Simulation summary

crystal; symmetry; method; result
In3Ga3S2Se4; Cm; r2SCAN+D3(BJ); cell volume (Z = 2) 627.5 Å³
Ca3Cu3ZnGa; Cmc2_1; PBE; "cell volume 675.8 Å³; number of atoms in the cell 32"